First-principles data

Calculations on IrW (Cmmm) ([001]–[100] shear strain: +1.5%) with MACE-MPA-0 (machine-learned potential) yield a strain energy of 1.773 meV per atom and a shear stress component of 2.473 GPa.
Calculations on GaIn3Se3S (Cm) ((100) biaxial strain, ε = +1%) with rev-vdW-DF2 yield a strain energy of 1.327 meV per atom and a mean in-plane stress σ_∥ (positive = tensile) of 0.782 GPa.
Calculations on Ga3InP2Sb2 (P-4m2) ((001) biaxial strain, ε = -1%) with PET-MAD-S 1.6 (machine-learned potential) yield a strain energy of 1.459 meV per atom and a mean in-plane stress σ_∥ (positive = tensile) of -0.914 GPa.
With CHGNet 0.3.0 (machine-learned potential), we obtain for In4Pt3Pd (Im-3m) (uniaxially strained by -0.75% along [110]) a strain energy of -0.017 meV per atom and a tension-positive uniaxial stress of 0.157 GPa.
With MACE-MPA-0 (machine-learned potential), we obtain for Ag4TiMg (Cmmm) (uniaxially strained by +0.75% along [100]) a strain energy of 0.448 meV per atom and a tension-positive uniaxial stress of 1.067 GPa.
Calculations on ZnCdHg3S2Te3 (Pm) (+1% biaxial strain in the (001) plane, other dimensions held) with SOGGA yield a strain energy of 1.763 meV per atom and a mean in-plane stress σ_∥ (positive = tensile) of 1.057 GPa.
Calculations on AgCaTeF (P4/nmm) (+1% [001] uniaxial strain, lateral dimensions fixed) with r2SCAN yield a strain energy of 0.323 meV per atom and a tension-positive uniaxial stress of 0.761 GPa.
With PBEsol, we obtain for GaIn2Cd3P3Se3 (Cm) ((010) biaxial strain, ε = +1.6%) a strain energy of 4.549 meV per atom and a mean in-plane stress σ_∥ (positive = tensile) of 1.766 GPa.
Calculations on α-Ti (uniaxially strained by +2% along [0001]) with GFN1-xTB (tight binding) yield a strain energy of 4.480 meV per atom and a tension-positive uniaxial stress of 3.211 GPa.
Calculations on IrLiTe2 (P-3m1) ([11-20]–[1-100] shear strain: +2.25%) with r2SCAN yield a strain energy of 1.863 meV per atom and a shear stress component of 1.204 GPa.
Calculations on BaSrMg4Ag6 (P6/mmm) (+4.5% biaxial strain in the (10-10) plane) with PBEsol (remark: doubtful) yield a strain energy of 26.16 meV per atom.
With LDA, we obtain for GaInSTe2 (Cc) ((001) in-plane biaxial strain of -1.5%, no out-of-plane cell relaxation) a strain energy of 3.340 meV per atom and a mean in-plane stress σ_∥ (positive = tensile) of -1.290 GPa.
Calculations on W5Ta (P4/mmm) (+2% biaxial strain in the (001) plane) with EAM (force field) yield a strain energy of 19.11 meV per atom and a mean in-plane stress σ_∥ (positive = tensile) of 9.287 GPa.
With PET-OMAD-S (machine-learned potential), we obtain for AlNaAsH (P63mc) (uniaxially strained by -2% along [11-20]) a strain energy of 1.986 meV per atom and a tension-positive uniaxial stress of -1.689 GPa.
With PET-OMat-S+D3(BJ) (machine-learned potential), we obtain for BiMgSbF12 (P1) ((001) biaxial strain, ε = -1.5%) a strain energy of 1.063 meV per atom and a mean in-plane stress σ_∥ (positive = tensile) of -0.815 GPa.
With HSE03, we obtain for B4N2PAs (P3m1) ([11-20]–[0001] shear strain: +0.75%) a strain energy of 0.254 meV per atom and a shear stress component of 1.188 GPa.
With r2SCAN, we obtain for Nb3MoRu2 (P4/mmm) (-0.75% uniaxial strain along [001]) a strain energy of 1.025 meV per atom and a tension-positive uniaxial stress of -2.297 GPa.
With PET-OMat-S (machine-learned potential), we obtain for Al2InN3 (P-3m1) (+3% [1-100] uniaxial strain, lateral dimensions fixed) a strain energy of 11.66 meV per atom and a tension-positive uniaxial stress of 12.04 GPa.
With SevenNet-0 (machine-learned potential), we obtain for SrBa4Te5 (R-3m) (uniaxially strained by +2.4% along [0001]) a strain energy of 1.743 meV per atom and a tension-positive uniaxial stress of 0.584 GPa.
Calculations on Al2BP3 (P3m1) (-1.5% biaxial strain in the (0001) plane, other dimensions held) with vdW-DF-cx yield a strain energy of 5.627 meV per atom and a mean in-plane stress σ_∥ (positive = tensile) of -3.469 GPa.
Calculations on Al2CaTe4 (P4/nbm) ((001) in-plane biaxial strain of +1%, no out-of-plane cell relaxation) with PBEsol yield a strain energy of 1.216 meV per atom and a mean in-plane stress σ_∥ (positive = tensile) of 0.628 GPa.
With PBEsol, we obtain for rhombohedral perovskite NbKO3 (+4.5% [11-20] uniaxial strain, lateral dimensions fixed) a strain energy of 15.78 meV per atom and a tension-positive uniaxial stress of 8.454 GPa.
Calculations on Ga4In2NP4As (P1) ((100) biaxial strain, ε = -1%) with r2SCAN yield a strain energy of 2.048 meV per atom and a mean in-plane stress σ_∥ (positive = tensile) of -1.621 GPa.
Calculations on cubic CdSe (F-43m) (uniaxially strained by +2.25% along [111]) with Stillinger-Weber (force field) yield a strain energy of 3.791 meV per atom and a tension-positive uniaxial stress of 1.955 GPa.